DFT results

| Formula | Symmetry | Method | Remark | Result | measured |
|---|---|---|---|---|---|
| L21 Ru2SnTi | - | r²SCAN+rVV10, harmonic, at constant volume | - | r²SCAN-calculated harmonic lattice heat capacity Cv at 298 K 92.0 J/(mol K) | - |
| ordered Zr0.5Ti0.5Si | P21/m, No. 11 | DFT (r2SCAN) | - | energy above the convex hull 38 meV per atom; cohesive energy Ec 5.78 eV/atom; density of states at the Fermi level 0.24 per eV per atom; bare Sommerfeld coefficient 1.14 mJ/(mol K²); ρ 4.98 g/cm³ | - |
| AsPdSe4 | P2/m, No. 10 | r²SCAN+rVV10 | - | energy above the convex hull 54 meV per atom; cohesive energy Ec 3.22 eV/atom; density of states at the Fermi level 0.43 per eV per atom; bare Sommerfeld coefficient 6.06 mJ/(mol K²); ρ 6.24 g/cm³ | - |
| Ba2BiCaO6 | Fm-3m, No. 225 | DFT (r2SCAN) | - | energy above the convex hull 78 meV per atom; cohesive energy Ec 4.79 eV/atom; density of states at the Fermi level 0.60 per eV per atom; bare Sommerfeld coefficient 14.2 mJ/(mol K²); ρ 6.35 g/cm³; ΔEf with SOC -2.192 eV/atom | - |
| Na2Si2O5 | P21 | r²SCAN, harmonic | - | upper-to-lower edge frequency ratio of the lowest phonon band gap (r2SCAN, 1 if no gap) 1.2; r2SCAN-calculated energy of zero-point motion 85.1 meV per atom; harmonic vibrational entropy at 298 K from r2SCAN 155.7 J/(mol K) | Na2Si2O5 (phase not stated): standard entropy 39.4 cal/(mol K) (298 K) |
| Br8ORe2 | P-1, No. 2 | r²SCAN+rVV10 | - | energy above the convex hull 28 meV per atom; cohesive energy Ec 3.31 eV/atom; density of states at the Fermi level 0.20 per eV per atom; bare Sommerfeld coefficient 5.2 mJ/(mol K²); ρ 5.49 g/cm³; ΔEf with SOC -0.514 eV/atom | - |
| non-crystalline Ge47Te27Se26 | - | r²SCAN+rVV10 | a learned potential made the glass | vibrational entropy at 300 K 5.20 k_B per atom; zero-point energy 23.4 meV per atom | - |
| AuSn4 with 6 of 16 Sn atoms replaced by Sb | - | DFT (r2SCAN) | it fails the test of stability | volume change on formation from the elements 12.43 %; formation enthalpy -0.0598 eV/atom; E(compound) − E(competing phases) 0.0510 eV/atom | - |
| TaMo2Te6 | P-6m2 | PBEsol+DMFT | - | electronic specific heat coefficient 8.685 mJ/(mol K²) | - |
| Ni3In with Zn on 2 of 6 In sites | - | DFT (r2SCAN) | - | volume change on formation from the elements -9.82 %; formation enthalpy -0.0564 eV/atom; E(compound) − E(competing phases) 0.060 eV/atom | - |
| BaBi2CaMg | Cmc21, No. 36 | r²SCAN+rVV10 | - | isochoric molar heat capacity at 50 K 63.0 J/(mol K); isochoric molar heat capacity at 100 K 97.5 J/(mol K); isochoric molar heat capacity at 200 K 116.0 J/(mol K); isochoric molar heat capacity at 298 K 120.5 J/(mol K); isochoric molar heat capacity at 600 K 123.5 J/(mol K); isochoric molar heat capacity at 1000 K 124.5 J/(mol K) | - |
| BaBiNa | P-62m, No. 189 | r²SCAN+rVV10 | - | isochoric molar heat capacity at 50 K 43.8 J/(mol K); isochoric molar heat capacity at 100 K 63.6 J/(mol K); isochoric molar heat capacity at 200 K 71.7 J/(mol K); isochoric molar heat capacity at 298 K 73.5 J/(mol K); isochoric molar heat capacity at 600 K 74.4 J/(mol K); isochoric molar heat capacity at 1000 K 74.7 J/(mol K) | - |